Calculated properties

Calculations on a MgCu₅(101̄0) slab [R32] (t_film = 3.9 Å) with HSE (remark: doubtful: it includes the strain energy of another functional's geometry) yield a surface energy of 1.31 J m⁻².
Calculations on the (100) surface of K2MoOCl5 [Pnma] (ending in half a plane of Cl over Cl, from the bulk band edges) with r2SCAN+rVV10 yield a conduction band minimum below the vacuum level of 4.78 eV.
With r²SCAN, we obtain for Sr3Bi4 [Cmcm] a K0 of 35 GPa.
With HSE12, we obtain for InB₃As₄ [R3m] (external pressure of 10 GPa) a density of states N(E) averaged over approximately EF ± 0.2 eV of 0.123 states/eV per atom.
With r2SCAN+D3(BJ)-ATM, we obtain for K2YBiSe4 [P2/m] (remark: doubtful) a harmonic average of the effective mass of holes over crystal directions of 0.937 m₀.
Calculations on the (11-20) surface of Pt3Cu [R-3m] (8.2 Å film) with r2SCAN+SOC yield a density of states N(E) averaged over approximately EF ± 0.2 eV of 1.324 states/eV per atom.
Calculations on VMnAl₂ [F4̄3m] (-2% uniaxial strain parallel to [110]) with HISS (remark: doubtful: the k-points may have missed a band edge, or a crossing of bands) yield a calculated Eg of 0.21 eV.
With r2SCAN+rVV10, we obtain for CsRb₂TaPo₄ [I4̄2m] a DOS effective mass md* of the conduction band of 0.92 m₀, an electron effective density of states (Nc) at room temperature of 2.2e+19 cm^-3, an energy of the next conduction band above the lowest one of 0.00 eV, a hole effective mass mh* of 0.86 m₀, an effective hole mass for density of states calculations of 0.79 m₀ and a VB effective density of states at room temperature of 1.8e+19 cm^-3.
With r²SCAN, we obtain for Ni₉Pd₂B₁₀ [C2/m] a shear elastic modulus of 99 GPa and a Young's modulus (Y) of 264 GPa.
With HSE, we obtain for Li₂BaGeTe₄ [I4̄2m] a mean atomic volume of 32.2 Å3/atom.
With r²SCAN, we obtain for the 119Sn Mössbauer spectrum of Pd₉AlSn₂ [P4/mmm] a Sn isomer shift relative to CaSnO₃ or SnO₂ of 1.70 mm/s, a tin quadrupole splitting Δ of -0.06 mm/s, an EFG Vzz (Sn) of 0.78 ×10²¹ V/m² and an electric field gradient asymmetry η at the tin nucleus of 0.00.
With r²SCAN, we obtain for TaMoB₄ [Immm] a 11 component of the elastic stiffness tensor in Voigt notation of 622 GPa, a 12 component of the elastic stiffness tensor in Voigt notation of 135 GPa, a 13 component of the elastic stiffness tensor in Voigt notation of 237 GPa, a 22 component of the elastic stiffness tensor in Voigt notation of 612 GPa, a 23 component of the elastic stiffness tensor in Voigt notation of 240 GPa and a 33 component of the elastic stiffness tensor in Voigt notation of 405 GPa.
Calculations on Ca₃CdTa₄O₁₄ [R3̄m] with r²SCAN yield a formation energy per atom of -3.12 eV/atom.
Calculations on B₈AsP [R3m] with r2SCAN+rVV10 with the gap of HSE06, with independent particles yield a maximum principal long-wavelength index of refraction of 2.77 and an E0 (Wemple-DiDomenico model) of 6.9 eV.
Calculations on MgHfN₂ [R3̄m] with GW (G0W0@r2SCAN) yield a calculated direct gap Eg^dir of 3.60 eV, a Z_VBM of 0.77, a quasiparticle residue at the bottom of the conduction band of 0.81, a calculated band gap with SOC of 2.33 eV and a calculated lowest direct energy gap with spin–orbit effects of 3.52 eV.
With r²SCAN, we obtain for Mn2WAl [Fm-3m] a K0 of 150 GPa.
Calculations on O vacancy in X2-Lu2SiO5 [C2/c] (site 8f at 0.09 0.49 0.14) with r2SCAN with HSE06 band edges (remark: further charges may be stable) yield an ε(0/2+) − Ev of 3.52 eV and an Ec − ε(0/2+) of 2.73 eV.
Calculations on NaTl₂TmF₆ [C2/m] with r²SCAN yield a mean atomic volume of 16.7 Å3/atom.
With r²SCAN, we obtain for LaNiPdSb₂ [P4/nmm] an absorption cross section per particle volume (C_abs/V) for a small sphere immersed in water, 400 to 700 nm of 18 μm²/μm³ and an absorption cross section per particle volume (C_abs/V) for a small sphere immersed in water, 700 to 1350 nm of 7.3 μm²/μm³.
With r²SCAN, we obtain for Y₂SnS [I4₁/amd] a volumetric mass density of 5.251 g/cc, an avg. NN distance rNN of 2.869 Å, a unit cell dimension a of 5.951 Å, a length of lattice vector c of 11.74 Å and an average bond length from Sn to its 6 closest atoms of 2.997 Å.
Calculations on MgCd₂SeTe₂ [Immm] with r²SCAN yield a lowest q = 0 optical phonon frequency ν_opt (minus sign if imaginary) of -53.90 1/cm.
With r2SCAN+rVV10 shifted to the HSE06 gap, we obtain for C₇H₁₆N₂O [P2₁2₁2] a refractive index n (λ → ∞) of 1.57, an electronic dielectric constant of 2.46, a n(589 nm) of 1.58, an optical birefringence (λ → ∞) of 0.037, an optical birefringence at 589 nm of 0.038 and a νd of 60.
With r²SCAN, we obtain for LaAlIrO₆ [P3̄1c] a K/G of 2.66, a longitudinal wave velocity of 5.92 km/s, a transverse acoustic velocity of 2.96 km/s, a mean sound velocity vm of 3.32 km/s, a θ_Debye of 422 K and a κL,min of 1.2 W m⁻¹ K⁻¹.
With HSE, we obtain for MgV2(PO4)2 [C2/c] a calculated direct gap Eg^dir of 3.19 eV.